DFT results

- BaPtBi (Imma): r2SCAN+rVV10 mean interband ε2 from 800 to 2500 nm 14
- RhZr2Te4 (C2/m): r2SCAN+rVV10 mean interband ε2 from 800 to 2500 nm 29